Calculated properties

A substitutional vanadium impurity at the La site in amorphous O60La40 was studied in HSE06 (remark: this method failed its lab check; a learned potential made the glass), where its σ of ε(+2/+1) − E_VBM over sites equals 0.10 eV, its σ of ε(+1/0) − E_VBM over sites equals 0.17 eV and its σ of ε(0/-1) − E_VBM over sites equals 0.30 eV.
A substitutional Ag impurity at the Si site in amorphous O45.45Hf18.18Si18.18N18.18 was studied in HSE06 (remark: this method failed its lab check in oxides; a learned potential made the glass), where its σ of ε(0/-1) − E_VBM over sites equals 0.34 eV, its σ of ε(-2/-3) − E_VBM over sites equals 0.43 eV and its σ of ε(0/-2) − E_VBM over sites equals 0.17 eV.
Within HSE06, interstitial C in amorphous LaAlO3 (remark: this method failed its lab check; a learned potential made the glass) is found to have a σ of ε(-3/-4) − E_VBM over sites of 0.33 eV, a σ of ε(+4/+2) − E_VBM over sites of 0.34 eV, a σ of ε(+2/0) − E_VBM over sites of 0.26 eV, a σ of ε(+1/-1) − E_VBM over sites of 0.22 eV, a σ of ε(-1/-3) − E_VBM over sites of 0.21 eV and a σ of ε(-2/-4) − E_VBM over sites of 0.30 eV.
A Br interstitial in amorphous O66.67Si33.33 was studied in HSE06 (remark: this method failed its lab check; a learned potential made the glass; HSE06 spreads holes too much in silica), where its σ of ε(+1/0) − E_VBM over sites equals 0.30 eV and its σ of ε(0/-1) − E_VBM over sites equals 0.19 eV.
Within HSE06, an O antisite on the N site in amorphous Si40N40O20 (remark: this method failed its lab check in oxides; a learned potential made the glass; the carrier often lies away from the defect) is found to have a σ of ε(+1/-1) − E_VBM over sites of 0.48 eV.
A N interstitial in amorphous O62.5Al25Hf12.5 was studied in HSE06 (remark: this method failed its lab check; a learned potential made the glass), where its σ of ε(+1/0) − E_VBM over sites equals 0.32 eV, its σ of ε(0/-1) − E_VBM over sites equals 0.46 eV, its σ of ε(-1/-2) − E_VBM over sites equals 0.35 eV, its σ of ε(-2/-3) − E_VBM over sites equals 0.26 eV, its σ of ε(+1/-1) − E_VBM over sites equals 0.35 eV and its σ of ε(-1/-3) − E_VBM over sites equals 0.24 eV.